DFT results

compound  symmetry  case  method  remark  result
RbAlSiO4  Pna21  electrons  HSE06 with spin–orbit coupling  -  Seebeck coefficient (1e+18 cm⁻³ doping, 300 K) -394 μV K⁻¹; Seebeck coefficient (1e+19 cm⁻³ doping, 300 K) -204 μV K⁻¹; Seebeck coefficient (1e+20 cm⁻³ doping, 300 K) -63 μV K⁻¹
CoCuTeO₆  #7  -  r2SCAN+U  -  Co quadrupolar coupling magnitude 20.1 MHz; highest NQR transition frequency for Co 4.28 MHz; tellurium electric field gradient (Vzz) -4.41 ×10²¹ V/m²; electric field gradient asymmetry η at the tellurium nucleus 0.08
Hg₃BaNa₄F₁₂  #204  -  DFT-r2SCAN  -  average volume per atom 14.5 Å³/atom
Hf4ZnSn  P4/mmm  1 + 1 superlattice  vdW-DF3-opt1  -  DOS within ~0.4 eV of EF 0.672 states/eV per atom
AgLaSrSe₂S  #63  Vac(Se)  DD-RSH-CAM  further charges may be stable  ε(2+/+) − Ev 1.36 eV; Ec − ε(2+/+) 1.19 eV; ε(+/0) − Ev 1.75 eV; Ec − ε(+/0) 0.81 eV
U₂O₃Cl₄  #12  -  r2SCAN+rVV10 shifted to the HSE06 gap  -  lowest photon energy with direct absorption coefficient α_dir ≥ 1 μm⁻¹ 3.43 eV; calculated E_onset − Eg 0.05 eV; lowest photon energy with direct absorption coefficient α_dir ≥ 10 μm⁻¹ 4.64 eV; absorption coefficient at 589 nm from direct transitions 0.00 per μm; ideal PCE at 0.5 μm absorber thickness (direct transitions only) 1.2 %
Si2ON2  Cmc21  C on O's site  DFT-HSE06  -  ε(2+/+) − Ev 0.49 eV; Ec − ε(2+/+) 6.09 eV; ε(+/0) − Ev 0.72 eV; Ec − ε(+/0) 5.87 eV; ε(0/-) − Ev 3.43 eV; Ec − ε(0/-) 3.15 eV
ordered In₀.₅Al₀.₅O  #33  -  r2SCAN+rVV10  -  calculated density 4.55 g/cm3; decomposition energy (negative if stable) 209 meV atom⁻¹; cohesion energy 5.32 eV atom⁻¹
TaCr₃Ag₂S₈  #17  -  DFT-r2SCAN  -  C11 118 GPa; C12 70.8 GPa; C13 54.6 GPa; C22 107 GPa; C23 66.4 GPa; C33 123 GPa
CuCaBaO₃  #12  -  DFT-HSE06  -  calculated bandgap 2.61 eV
Cu10AlIn  P-62m  +2% biaxial strain in the (0001) plane, other dimensions held  DFT-r2SCAN  -  DOS within ~0.4 eV of EF 0.280 states/eV per atom; E(ε) − E(0) 9.428 meV atom⁻¹; half-trace of the in-plane stress tensor (compression negative) 6.210 GPa
Pd₁₂Ca  #191  -  DFT-r2SCAN  -  calcium electric field gradient (Vzz) 0.77 ×10²¹ V/m²; electric field gradient asymmetry η at the calcium nucleus 0.00; Ca quadrupolar coupling magnitude 0.755 MHz; highest NQR transition frequency for Ca 0.162 MHz